VNiSb₂ in Pmma by r²SCAN => net moment per formula unit 0.00 μB
YAgTe₂ in P-42₁m by r2SCAN+rVV10 => net moment per formula unit 0.00 μB
Ca₂Sm₃Pt₃ in P6₃/mcm by r²SCAN (remark: 4f moments left out) => net moment per formula unit 0.00 μB
wolframite-type MnMoO4 in P2/c by r2SCAN+U+rVV10 => net moment per formula unit 0.00 μB
Nb₂PS in Pmm2 by r²SCAN => net moment per formula unit 0.00 μB
sodium gadolinium sulfide in R-3m by r²SCAN => net moment per formula unit 0.00 μB
HoPdGa in Pnma by r²SCAN (remark: 4f moments left out) => net moment per formula unit 0.00 μB
TaN2 in P-6m2 by r²SCAN => net moment per formula unit 0.00 μB
CaY₃Si₄C₂ in P2/m by r²SCAN => net moment per formula unit 0.00 μB
Pr₂CuN₃ in Immm by BEEF-vdW (remark: another spin order may be lower) => net moment per formula unit 3.26 μB
TaCoSi in Pnma by GGA-PBEsol => net moment per formula unit 0.00 μB
MnFe3 in Imm2 by r²SCAN => net moment per formula unit 12.13 μB